Computed values

r2SCAN run on filled skutterudite Fe4SrSb12 finished: elastic shear modulus = 52 GPa
r2SCAN run on FePt5As (P4/mmm) finished: fractional change in magnetic moment per fractional change in volume = 0.23, bulk modulus (K) = 217 GPa